Simulation summary

r2SCAN+rVV10 run on As4Te3 (R-3m) finished: DOS at E_F with SOC = 0.05 per eV per atom